Simulation summary

PBEsol + spin-orbit coupling gives Ba5Al5Sn in P-6m2 an electron-phonon resistivity at 300 K of 86 μΩ·cm. GGA-PBEsol gives FePd8 in I4/mmm an electron-phonon resistivity at 300 K of 6 μΩ·cm. r²SCAN predicts that Al5Si in Cmmm has an electron-phonon resistivity at 300 K of 5 μΩ·cm. r²SCAN gives Ir5Cu in P4/mmm an electron-phonon resistivity at 300 K of 9 μΩ·cm.